## InGaZnO₄ (P2/m, No. 10), W(In)-Ga(Zn), atomically ordered alloy
HSE06 hybrid DFT results
remark: Ga_Zn–W_In(+4) may not be converged; W_In(+3) may not be converged
binding energy (positive if they attract) (Ga_Zn(+1) + W_In(+3) → Ga_Zn–W_In(+4)): -0.73 eV

## alpha-Al₂O₃ (R3̄c, No. 167), Cuᵢ-C(O)
HSE06 hybrid DFT results
remark: a level of C_O–Cu_i may be missing
binding energy (positive if they attract) (C_O(0) + Cu_i(+1) → C_O–Cu_i(+1)): 1.75 eV
binding energy (positive if they attract) (C_O(-1) + Cu_i(+1) → C_O–Cu_i(0)): 1.92 eV
binding energy (positive if they attract) (C_O(-2) + Cu_i(+1) → C_O–Cu_i(-1)): 2.31 eV